Calculated properties

rhombohedral LiCr2VO6 [R3, no. 146] by r2SCAN+U shifted to the HSE06 gap → ordinary index n_o at 589 nm (E ⊥ c) 2.73, refractive index for 589 nm light polarised parallel to the c-axis 2.59
triclinic C15H18N2O4 [P-1, no. 2] by r2SCAN+rVV10 shifted to the HSE06 gap → n (λ = 589 nm, E at 24° to b) 1.52, refractive index at 589 nm for light polarized at 31° to a 1.85, refractive index n for 589 nm light polarised at 45° to the c axis 2.70
triclinic Ba3Sb2O6 [P-1, no. 2] by r2SCAN shifted to the HSE06 gap → 589 nm index of refraction with vibration direction nearly normal to (001) 1.99, n (λ = 589 nm, E at 15° to b) 2.04, refractive index at 589 nm for light polarized at 6° to a 2.06
monoclinic RbTlOsCl6 [C2, no. 5] by r2SCAN+rVV10 shifted to the HSE06 gap → 589 nm index of refraction with vibration direction nearly normal to (001) 1.88, refractive index at 589 nm for light polarized at 9° to a 2.03, index of refraction along b at a wavelength of 589 nm 2.13
orthorhombic InAlCl4 [Pnma, no. 62] by r2SCAN+rVV10 shifted to the HSE06 gap → RI at 589 nm (along a) 1.88, index of refraction along b at a wavelength of 589 nm 1.85, refractive index for 589 nm light polarised parallel to the c-axis 1.85
tetragonal Rb2YbI4 [I4/mmm, no. 139] by r2SCAN shifted to the HSE06 gap + spin-orbit coupling → ordinary index n_o at 589 nm (E ⊥ c) 1.83, refractive index for 589 nm light polarised parallel to the c-axis 1.76
triclinic C16H12CdN10S2 [P-1, no. 2] by r2SCAN+rVV10 shifted to the HSE06 gap → n (λ = 589 nm, E at 35° to b) 1.61, refractive index at 589 nm for light polarized at 49° to a 1.93, refractive index at 589 nm for light polarized at 45° to a 2.01
triclinic C7H11N3O2S [P-1, no. 2] by r2SCAN+rVV10 shifted to the HSE06 gap → refractive index n for 589 nm light polarised at 21° to the c axis 1.59, n (λ = 589 nm, E at 36° to b) 1.85, refractive index at 589 nm for light polarized at 47° to a 2.05